Calculated properties

Zn2SiSe4 in I-42m by r2SCANh => total spin moment per formula unit 0.00 μB
Ta6GaSn in Pm-3 by GGA-PBE => net magnetic moment 0.00 μB per formula unit
Ba3In2O5Cl2 in I4/mmm by r²SCAN => net magnetic moment 0.00 μB/formula unit
Li2VCl4 in Imma by r2SCAN+U => net moment per formula unit 0.00 μB
TiAg8 in I4/mmm by r²SCAN (remark: another spin order may be lower) => magnetic moment 1.88 μB/formula unit
NiPt in Amm2 by MS2 (remark: another spin order may be lower) => magnetic moment per formula unit 1.31 μB
HgZn2Al3 in P-3m1 by r²SCAN => magnetic moment per formula unit 0.00 μB
Yb2CoNi3Si4 in C222 by AM05 (remark: 4f moments left out) => net magnetic moment 0.16 μB per formula unit